crystal  symmetry  method  result
ReFeB  Pnma  DFT-r2SCAN  unit cell volume 123.8 Å³; number of formula units Z 4
Mn4CoGe  P42/mmc  DFT-r2SCAN  unit cell volume (Z = 4) 328.3 Å³